First-principles data

trigonal Ba3LaBi2O9 (P-3m1, No. 164)
functional: r²SCAN
T_vis of a 10 nm film: 77 %
energy width ΔE of the hyperbolic window: 0.37 eV
interband ε_2 averaged over 800–2500 nm: 0.09

orthorhombic ordered Sr0.5Ca0.5Au (Amm2, No. 38)
functional: r²SCAN
T_vis of a 10 nm film: 55 %
energy width ΔE of the hyperbolic window: 0.00 eV
interband ε_2 averaged over 800–2500 nm: 24

trigonal CsV2TeO8 (P-3, No. 147)
functional: r²SCAN
T_vis of a 10 nm film: 97 %
energy width ΔE of the hyperbolic window: 0.19 eV
interband ε_2 averaged over 800–2500 nm: 1.6

monoclinic Hf2Zr3TiN6 (C2/m, No. 12)
functional: r²SCAN
T_vis of a 10 nm film: 62 %
energy width ΔE of the hyperbolic window: 0.00 eV
interband ε_2 averaged over 800–2500 nm: 15